First-principles data

Ca3Hf2PbO9 in P-3m1 by r²SCAN+rVV10 -> CBM effective mass 0.47 m₀
monoclinic LiAlSiGeO6 in P2, no. 3, under biaxial strain of +1% in the (010) plane, other dimensions fixed by DFT-r2SCAN -> CBM effective mass 0.52 m₀